Calculated properties

Ti2N2O (P-3m1)
functional: MACE-MPA-0 (machine-learned potential)
unit cell volume (5 atoms): 51.16 Å³

SnGe (P2)
functional: AM05
conventional cell volume: 181.2 Å³
number of atoms in the cell: 8
volume per atom: 22.65 Å³

HfSnS4 (P-3m1)
functional: HSE06+D3
cell volume V: 128.9 Å³
number of formula units Z: 1

half-Heusler HfIrSb (F-43m)
functional: r2SCAN
unit cell volume: 249.2 Å³
number of formula units Z: 4

Mg4ZnO5 (I4/m)
functional: r2SCAN
unit-cell volume (20 atoms): 187.6 Å³

MgZrCoRh (P-42m)
functional: HSE06
conventional cell volume (Z = 4): 244.4 Å³

WAl4 (I4/m)
functional: LDA
volume of the unit cell (10 atoms): 148.4 Å³
volume per atom: 14.84 Å³

CsSiF5 (Pnma)
functional: r2SCAN
unit-cell volume: 453.3 Å³
number of formula units Z: 4
volume per atom: 16.19 Å³